Crystal; Symmetry; Case; Functional; Remark; Result
Mg2ZnSe2S; Cmc21, no. 36; substitutional Li impurity at the Mg site, in the growth that favours it most; r²SCAN with HSE06 band edges; further charges may be stable; E_form (EF at midgap) 0.14 eV
Pt3Bi4; C2/m, no. 12; -; r2SCAN meta-GGA; -; bulk modulus B 82 GPa
Pt3Cu12Au; P4/mmm, no. 123; -; r2SCAN meta-GGA; -; "bare plasma frequency ωpl 6.16 eV; square root of the mean-square Fermi velocity 7.94 ×10⁵ m/s; ρ0λ product 11.0 ×10⁻¹⁶ Ω m²; minimum plasma frequency 5.99 eV; maximum plasma frequency 6.24 eV; resistivity scaling figure of merit ρλ for the best axis 10.7 ×10⁻¹⁶ Ω m²"
VCr; Fd-3m; (111) surface, 6.6 Å film; r2SCAN meta-GGA; -; DOS near EF (about ±0.2 eV) 0.964 states/eV per atom
amorphous Ga0.8Sc0.2O1.5 on 4H-SiC; -; -; dielectric-dependent PBE0; a learned potential made the glass; calculated dielectric film band gap (Eg) 5.148 eV
NiMn5(PO4)6; R3; -; r²SCAN+U; -; calculated direct band gap 0.64 eV
EuGa2Al2; I4/mmm, no. 139; -; r2SCAN meta-GGA; -; "Ga quadrupolar coupling constant CQ (absolute value) 3.71 MHz; highest ν_NQR(Ga) 1.85 MHz; aluminum electric field gradient (Vzz) -1.52 ×10²¹ V/m²; Al-site field-gradient asymmetry parameter 0.00; Al quadrupolar coupling constant CQ (absolute value) 5.39 MHz; highest ν_NQR(Al) 1.62 MHz"
BaAg2SnSe3S; P1, no. 1; -; r²SCAN and r²SCAN+rVV10; signs depend on the cell's orientation; "ionic contribution to the Pockels coefficient r43 3.18 pm/V; ionic contribution to the Pockels coefficient r11 -2.37 pm/V; ionic contribution to the Pockels coefficient r53 3.06 pm/V; ionic contribution to the Pockels coefficient r22 -1.65 pm/V; ionic contribution to the Pockels coefficient r32 1.09 pm/V; ionic contribution to the Pockels coefficient r23 -1.61 pm/V"
NaTbSe2; R-3m; -; r²SCAN+rVV10; -; "shear modulus 29.8 GPa; E 73.1 GPa; transverse contraction ratio 0.23; density 5.59 g/cm3; modulus of hydrostatic compression 43.4 GPa; A^U 0.43"
Ta2PtPd; Cmmm, no. 65; +1.5% biaxial strain in the (001) plane; DFT (PBEsol); -; frequency of the lowest Γ-point optical mode (negative values denote imaginary frequencies) 61.24 cm-1
C13H15CuN3O5; Pc; -; r²SCAN+rVV10 shifted to the HSE06 gap; -; "lowest photon energy with direct absorption coefficient α_dir ≥ 1 μm⁻¹ 3.99 eV; calculated E_onset − Eg 0.03 eV; lowest photon energy with direct absorption coefficient α_dir ≥ 10 μm⁻¹ 5.65 eV; 589 nm absorption coefficient due to k-conserving transitions 0.00 per μm; η_max of an ideal 0.5 μm thick solar cell (direct transitions only) 0.0 %"
PrRh6Ge4; P-6m2, no. 187; -; r2SCAN meta-GGA; -; DOS at EF 0.35 per eV per atom
hexagonal CdS(10-10) with a SrF2(111) overlayer; -; -; r²SCAN+rVV10; -; "interface separation energy 0.549 J m⁻²; shortest distance across the interface 2.35 Å; potential step due to the interface dipole -0.814 eV"
a-As27S73; -; -; r²SCAN+rVV10; "a learned potential made the glass; this method failed its lab check; its conductivities tend to be low"; "κAF(100 K) 0.150 W m⁻¹ K⁻¹; κAF(150 K) 0.163 W m⁻¹ K⁻¹; κAF(200 K) 0.169 W m⁻¹ K⁻¹; κAF(250 K) 0.173 W m⁻¹ K⁻¹; κAF(400 K) 0.177 W m⁻¹ K⁻¹; κAF(500 K) 0.178 W m⁻¹ K⁻¹"
BeHg2Zn2Se5; I-4m2; +2.4% uniaxial strain along [100]; PET-OMAD-S+D3(BJ) (machine-learned potential); -; volume per atom 23 A^3/atom
Ra2NdCu2NbO8; P4/mmm, no. 123; -; r2SCAN meta-GGA; -; "density-of-states mass of conduction electrons 1.8 m_e; Nc at 300 K 6.1e+19 cm^-3; energy difference from the first conduction band to the next with the same spin 0.00 eV; mh 0.62 m_e; hole DOS mass mdh 3.2 m_e; hole effective density of states (Nv) at 300 K 1.4e+20 cm^-3"
Y3PO3; C2/m; -; r2SCAN meta-GGA; -; "high-frequency dielectric constant 6.32; ε_ion 18.8; refr. index 2.51; n_max − n_min 0.453; reflectivity below the band gap 0.186; electronic polarisability 18.3 Å³ per formula unit"
Ca3Ga4Ge2; C2/m, no. 12; (1 0 0) surface, a half-occupied layer of Ca termination above Ga; r2SCAN meta-GGA; -; surface energy 0.9 J m⁻²
Ba4SnSiS8; Pm; -; DFT (PBEsol); -; "Hill-averaged shear modulus GH 15.04 GPa; Young's modulus E in the Hill approximation 38.89 GPa; highest zone-center phonon frequency of the computed cell 514.7 cm-1; Hill-averaged Poisson ratio 0.293; polycrystalline P-wave velocity 3.527 km s⁻¹; polycrystalline shear wave velocity 1.907 km s⁻¹"
Zr6FeSi2; P-62m, no. 189; -; r2SCAN meta-GGA; -; "saturation magnetisation μ_0M_s 0.16 T; Fermi-level spin polarization -5 %"
ceria (CeO2); Fm-3m; interstitial W; DD-RSH-CAM; -; "zero-phonon line for hole capture in charge state +3 2.57 eV; relaxation energy for hole capture in charge state +3 0.69 eV; average vibrational quantum for hole capture by a center of charge +3 57 meV; Huang–Rhys factor (lower bound) for hole capture in the +3 charge state 12.1; classical barrier for nonradiative hole capture in charge state +3 1.28 eV; peak photon energy emitted if hole capture by the +3 charge state is radiative 1.88 eV"
Na2InGaSe4; I-4, no. 82; at 1.5 GPa; PBE0-1/3; -; calculated E_gap 3.9 eV
Zr4CoPd; P4/mmm, no. 123; on the lattice of Ti4CoPd; r2SCAN meta-GGA; without LO-TO splitting; maximum zone-center phonon frequency (no LO-TO splitting) 290 cm-1
CsZnAs; C2/m, no. 12; (0 1 0) surface, 8.3 Å film; HSE12s; -; calculated min. direct gap 1.400 eV